Calculated properties

Within MS-B86bl, a lanthanum dopant on a strontium site in SrAu$_4$Sn (space group F$\bar{4}$3m) (1 in every 4 substituted) (remark: doubtful) is found to have a ΔE$_{sub}$ of -0.79 eV.
Within PET-OMat-S (machine-learned potential), Lu substituting for Pd in B2 PdCu (space group Pm-3m) (1 in 16) is found to have a ΔE$_{sub}$ of -1.69 eV.
A molybdenum dopant on a mercury site in stannite Cu$_2$HgGeS$_4$ (1 in every 4 substituted) was studied in SevenNet-l3i5 (machine-learned potential), where its ΔE$_{sub}$ equals 0.64 eV.
Within PBEsol, a vanadium dopant on a tellurium site in Fr$_4$TeO$_5$ (space group I4) (1 in every 4 substituted) (remark: doubtful: the cell isn't fully relaxed) is found to have a ΔE$_{sub}$ of -3.25 eV.
Rh substituting for Al in A15 Nb3Al (space group Pm-3n) (1 in 8) was studied in PBEsol, where its ΔE$_{sub}$ equals -0.70 eV.
A silver dopant on a silicon site (site 2 of 3) in silica (space group C2/m) (1 in every 12 substituted) was studied in r2SCAN, where its ΔE$_{sub}$ equals 12.77 eV.
Within PET-OMat-S+D3(BJ) (machine-learned potential), a titanium dopant on an yttrium site (site 2 of 3) in Y$_3$Sc$_2$InN$_6$ (space group Cm) (1 in every 6 substituted) is found to have a ΔE$_{sub}$ of 0.59 eV.
Within SevenNet-l3i5 (machine-learned potential), a gallium dopant on an aluminum site in D019 yttrium trialuminide (1 in every 18 substituted) is found to have a ΔE$_{sub}$ of -0.36 eV.
A scandium dopant on a tin site in stannite copper cadmium tin selenide (1 in every 4 substituted) was studied in r2SCAN, where its ΔE$_{sub}$ equals -2.74 eV.
Zn substituting for Mg in Mg2NiCu3 (space group R-3m) (1 in 8) was studied in PET-MAD-S 1.6 (machine-learned potential), where its ΔE$_{sub}$ equals 0.35 eV.
Within PET-MAD-S 1.6 (machine-learned potential), a gallium dopant on an aluminum site (4-fold site) in ScNiAl$_4$ (space group P2$_1$/m) (1 in every 16 substituted) is found to have a ΔE$_{sub}$ of 0.12 eV.
Hg substituting for Zn in ilmenite-type ZnTiO3 (space group R-3) (1 in 8) was studied in r2SCAN+D3(BJ)-ATM, where its ΔE$_{sub}$ equals 3.26 eV.
A sulfur dopant on a phosphorus site (site 3 of 6) in In$_3$Ga$_4$P$_6$As (space group Imm2) (1 in every 12 substituted) was studied in r2SCAN+rVV10, where its ΔE$_{sub}$ equals 0.46 eV.
Vanadium at a substitutional site (16-fold site) in niobium (space group P6$_3$/mmc) (1 in every 36 substituted) was studied in SevenNet-l3i5 (machine-learned potential), where its ΔE$_{sub}$ equals 1.23 eV.
Within r2SCAN, an iron dopant on a nickel site in Rb$_2$Co$_2$NiS$_4$ (space group Fmmm) (1 in every 4 substituted) is found to have a ΔE$_{sub}$ of 0.22 eV.
Within WC, a silver dopant on a palladium site in PdAu$_2$Sn$_3$ (space group R$\bar{3}$c) (1 in every 4 substituted) (remark: doubtful: it includes the strain energy of another functional's geometry) is found to have a ΔE$_{sub}$ of 1.04 eV.
Within r2SCAN+SOC, Ga substituting for Zn in RhPt3Zn4 (space group P4/mmm) (1 in 16) (remark: doubtful: it includes the strain energy of another functional's geometry) is found to have a ΔE$_{sub}$ of -0.25 eV.
Within LDA, In substituting for Au (14-fold site) in Ca3Au4Sn (space group R-3m) (1 in 16) (remark: doubtful: it includes the strain energy of another functional's geometry) is found to have a ΔE$_{sub}$ of 0.71 eV.
Within MS1, a tin dopant on an aluminum site in NiCuZnAl (space group P4mm) (1 in every 8 substituted) (remark: doubtful: it includes the strain energy of another functional's geometry) is found to have a ΔE$_{sub}$ of 1.41 eV.
Within optB88-vdW, Ge substituting for Ga (next to 4 Sb) in In2Ga2PSb3 (space group Amm2) (1 in 8) (remark: doubtful: it includes the strain energy of another functional's geometry) is found to have a ΔE$_{sub}$ of 0.58 eV.
Within PBEsol, a bismuth dopant on a tungsten site in monoclinic zinc tungstate (1 in every 8 substituted) (remark: doubtful: two programs disagree under PBEsol) is found to have a ΔE$_{sub}$ of 7.56 eV.
An arsenic dopant on a silicon site (3-fold site) in Hf$_3$Cu$_4$Si$_4$ (space group C2/m) (1 in every 12 substituted) was studied in PET-OMAD-S (machine-learned potential), where its ΔE$_{sub}$ equals 0.43 eV.
A lead dopant on a strontium site in infinite-layer SrCuO$_2$ (space group P4/mmm) (1 in every 8 substituted) was studied in PBEsol, where its ΔE$_{sub}$ equals 4.14 eV.
Within r2SCAN+rVV10, Si substituting for Al in In3Al2P5 (space group C2/m) (1 in 6) (remark: doubtful: the cells may differ in a second way, such as a distortion that only some of them made, so their differences needn't come from the stated change) is found to have a ΔE$_{sub}$ of 0.63 eV.